Computed values

ordered ScTe0.75Se0.25 in Cmmm / r2SCAN / stiffness matrix element C11: 117 GPa / stiffness matrix element C12: 26.6 GPa / stiffness matrix element C13: 71.5 GPa / stiffness matrix element C22: 153 GPa / stiffness matrix element C23: 31.6 GPa / stiffness matrix element C33: 109 GPa
Au8Ge3Bi3 in C2/m / r2SCAN / theoretical band gap including spin-orbit coupling: 0.00 eV
AgRhCa4 in C2/c / r2SCAN / avg. Bader charge (Ca): 1.17 e / avg. Bader charge (Rh): -2.39 e / avg. Bader charge (Ag): -2.29 e
GaTlLi2Se4 in I-4 / r2SCAN+rVV10 / shear modulus: 15.5 GPa / Young's modulus: 40.7 GPa / Poisson's ratio: 0.32 / mass density: 5.04 g/cm^3 / bulk modulus −V(∂P/∂V): 36.5 GPa / universal elastic anisotropy index: 1.0